When monoclinic La₆As₃PS₂ (space group C2/m) is calculated with r2SCAN+rVV10, the E above hull is 7 meV per atom, the atomisation energy per atom is 5.76 eV atom⁻¹, the electronic density of states at the Fermi level N(EF) is 0.31 per eV per atom, the bare Sommerfeld coefficient is 8.8 mJ/(mol K²) and the mass density is 5.75 g cm⁻³.

When LaAg2Si2 (space group P4/nmm) is calculated with r²SCAN, the E above hull is 139 meV per atom, the atomisation energy per atom is 4.15 eV atom⁻¹, the electronic density of states at the Fermi level N(EF) is 0.32 per eV per atom, the bare Sommerfeld coefficient is 3.80 mJ/(mol K²) and the mass density is 6.80 g cm⁻³.

We ran r²SCAN on cubic intermetallic LaMgCuAu (space group F-43m) and found that its E above hull is 122 meV per atom, its atomisation energy per atom is 3.66 eV atom⁻¹, its electronic density of states at the Fermi level N(EF) is 0.89 per eV per atom, its bare Sommerfeld coefficient is 8.36 mJ/(mol K²), its mass density is 8.07 g cm⁻³ and its formation energy with SOC is -0.427 eV atom⁻¹.

We ran r²SCAN on tetragonal intermetallic Ni₄Pt₄Cu₅ (space group I4/m) and found that its E above hull is 42 meV per atom, its atomisation energy per atom is 4.77 eV atom⁻¹, its electronic density of states at the Fermi level N(EF) is 0.73 per eV per atom, its bare Sommerfeld coefficient is 22.2 mJ/(mol K²), its mass density is 13.61 g cm⁻³ and its formation energy with SOC is -0.087 eV atom⁻¹.